First-principles data

We ran r²SCAN on KBe2InF8 in C2/m and found that its ΔE_hull is 29 meV per atom, its crystal binding energy relative to isolated atoms is 4.70 eV atom⁻¹ and its density ρ is 3.12 g/cm^3. We ran r²SCAN on Lu3Mn3Ga2Si in P-62m (remark: metallic, and in good metals electrons carry most of the heat) and found that its K/G is 1.32, its longitudinal sound velocity is 4.43 km s⁻¹, its S-wave velocity V_S is 2.72 km s⁻¹, its average speed of sound is 3.00 km s⁻¹, its T_Debye is 336 K and its theoretical minimum κ_L is 0.78 W m⁻¹ K⁻¹. We ran r²SCAN on Sr5Pd2Au in I4/mcm and found that its reflectivity (450 nm) is 49 %, its reflectivity (550 nm) is 56 %, its reflectivity (633 nm) is 57 % and its reflectivity (650 nm) is 58 %. When NiCrTeO6 in P-31c is calculated with r2SCAN+U, the DOS spin polarization at E_F is -100 %. When CaGaBi2 in P4/nmm is calculated with r2SCAN+rVV10, the Ca 3d PDOS at E_F (states/eV/Ca atom) is 0.20, the Ga 4s PDOS at E_F (states/eV/Ga atom) is 0.16, the Ga 4p PDOS at E_F (states/eV/Ga atom) is 0.23, the Bi 6s PDOS at E_F (states/eV/Bi atom) is 0.032 and the Bi 6p PDOS at E_F (states/eV/Bi atom) is 0.32. When MgAg2Te2 in P-3m1 is calculated with LDA (VWN), the directionally averaged hole effective mass (harmonic mean) is 0.513 m_0. When a (101) slab of Sc3CuAl2 in P4/mmm (film 15.3 angstroms in thickness) is calculated with WC (remark: doubtful: it includes the strain energy of another functional's geometry), the surface energy per unit area is 1.7 J/m^2. When C26H28O4 in P-1 is calculated with r2SCAN+rVV10 shifted to the HSE06 gap, the photon energy at which the direct absorption coefficient reaches 10 μm⁻¹ is 3.59 eV, the direct contribution to the absorption coefficient at 589 nm is 0.00 per μm and the ideal PCE at 0.5 μm absorber thickness (direct transitions only) is 1.4 %.